Simulation summary

When Ni$_{3}$RhGe$_{3}$Sb (space group Pm) is calculated with r²SCAN, the unit cell volume (8 atoms) is 118.4 Å³.

When BaZnPo2 (space group #140) is calculated with r²SCAN+rVV10, the unit cell volume is 534.6 Å³ and the number of atoms in the cell is 16.

We ran r²SCAN on Zr$_{3}$Ru$_{2}$In (space group P4/mmm) and found that its unit cell volume (6 atoms) is 113.9 Å³.

We ran GGA-PBEsol on Pd3Pt5Ag (space group Imm2) and found that its unit cell volume is 269.5 Å³ and its number of atoms in the cell is 18.

We ran GGA-PBEsol on TiSiO4 (space group P2) and found that its unit cell volume (Z = 3) is 286.8 Å³.

When Pb$_{4}$SSe$_{3}$ (space group I4/mmm) is calculated with PET-MAD-S 1.6 (machine-learned potential), the unit cell volume is 923.7 Å³ and the number of atoms in the cell is 32.

We ran HSE on CsGaAlTaO6 (space group I41/a) and found that its unit cell volume is 3144 Å³ and its number of atoms in the cell is 160.

When Li$_{2}$Sc$_{2}$Te$_{3}$Se (space group R3m) is calculated with revPBE, the unit cell volume (hexagonal axes, 24 atoms) is 799.1 Å³ and the volume per atom is 33.29 Å³.

When LaZnGa (space group P6$_{3}$/mmc) is calculated with GGA-PBEsol, the unit cell volume is 134.6 Å³ and the number of formula units Z is 2.

We ran GGA-PBEsol on BaGe$_{6}$N$_{8}$ (space group Imm2) and found that its unit cell volume is 413.5 Å³ and its number of formula units Z is 2.

We ran HSE on Cd$_{2}$AlSbSe$_{2}$ (space group Pmn2$_{1}$) and found that its unit cell volume is 347.5 Å³, its number of atoms in the cell is 12 and its volume per atom is 28.96 Å³.

We ran PET-OMat-S (machine-learned potential) on Ti2TaAl3 (space group Cmmm) and found that its unit cell volume (12 atoms) is 196.2 Å³.